{"compound": "V4AlC3 MAX phase", "space_group": "P63/mmc", "method": "r2SCAN", "unit cell volume [Å³]": 166.2, "number of atoms in the cell": 16}
{"compound": "hexagonal ReCa3H7", "space_group": "P63/mmc", "method": "PET-OMat-S (machine-learned potential)", "unit cell volume [Å³]": 287.6, "number of atoms in the cell": 22, "volume per atom [Å³]": 13.07}
{"compound": "orthorhombic Mg3O5Te", "space_group": "Pmn21", "method": "r2SCAN+rVV10", "unit cell volume (Z = 8) [Å³]": 896.4}
{"compound": "monoclinic Bi3Se2S2", "space_group": "C2/m", "method": "r2SCAN", "unit cell volume [Å³]": 420.8, "number of atoms in the cell": 14}
{"compound": "Sc2Mo3O12", "space_group": "Pbcn", "method": "HSE06", "unit cell volume (68 atoms) [Å³]": 1249}
{"compound": "monoclinic W5V5Si6", "space_group": "Cm", "method": "r2SCAN", "unit cell volume (32 atoms) [Å³]": 437.8, "volume per atom [Å³]": 13.68}
{"compound": "rhombohedral DyAgS2", "space_group": "R-3m", "method": "PET-OMat-S (machine-learned potential)", "unit cell volume (hexagonal axes) [Å³]": 258.7, "number of atoms in the cell": 12}
{"compound": "hexagonal Nb2MoN3", "space_group": "P-6m2", "method": "r2SCAN", "unit cell volume (Z = 1) [Å³]": 63.61}
{"compound": "orthorhombic Sn8CoLa4", "space_group": "Pmm2", "method": "r2SCAN", "unit cell volume (13 atoms) [Å³]": 368.6}
{"compound": "monoclinic MoNb4Co2Se12", "space_group": "C2/m", "method": "r2SCAN+rVV10", "unit cell volume [Å³]": 814.7, "number of atoms in the cell": 38}
{"compound": "hexagonal MnMg7", "space_group": "P-6m2", "method": "r2SCAN", "unit cell volume (8 atoms) [Å³]": 171.5}
{"compound": "eulytite (Bi4Si3O12)", "method": "PBEsol", "unit cell volume (76 atoms) [Å³]": 1086, "volume per atom [Å³]": 14.28}
{"compound": "HfZrH4S4", "space_group": "C2/m", "method": "rev-vdW-DF2", "unit cell volume [Å³]": 396.3, "number of formula units Z": 2}
{"compound": "Zr3W2Si3", "space_group": "P63/mcm", "method": "PBE", "unit cell volume [Å³]": 274.3, "number of formula units Z": 2}
{"compound": "ScCoPdIn", "space_group": "F-43m", "method": "PBEsol", "unit cell volume (16 atoms) [Å³]": 253.5, "volume per atom [Å³]": 15.84}
{"compound": "tetragonal AgTiZr", "space_group": "I4mm", "method": "r2SCAN", "unit cell volume (6 atoms) [Å³]": 114.9}
{"compound": "GaAlAs2", "space_group": "Cm", "method": "r2SCAN", "unit cell volume [Å³]": 547.6, "number of formula units Z": 6}
{"compound": "In3N2As", "space_group": "P3m1", "method": "PET-OMAD-S (machine-learned potential)", "unit cell volume [Å³]": 114.7, "number of formula units Z": 1, "volume per atom [Å³]": 19.12}
{"compound": "K2RuMoO6", "space_group": "P4/mmm", "method": "PBE", "unit cell volume (Z = 1) [Å³]": 121.5}
{"compound": "tetragonal SnAu2Mg7", "space_group": "I4/mmm", "method": "r2SCAN", "unit cell volume (20 atoms) [Å³]": 434.6}
{"compound": "cubic Ta2NaCsO6", "space_group": "Fm-3m", "method": "HSE06", "unit cell volume [Å³]": 522.0, "number of atoms in the cell": 40, "volume per atom [Å³]": 13.05}
{"compound": "YCBr", "space_group": "C2/m", "method": "PBE+D3(BJ)", "unit cell volume [Å³]": 254.5, "number of atoms in the cell": 12}
{"compound": "cubic Li3NaO2", "space_group": "Pn-3m", "method": "LDA", "unit cell volume [Å³]": 113.4, "number of atoms in the cell": 12}
{"compound": "tetragonal Ga2YLa", "space_group": "I4/mmm", "method": "PET-OMAD-S (machine-learned potential)", "unit cell volume (8 atoms) [Å³]": 189.6}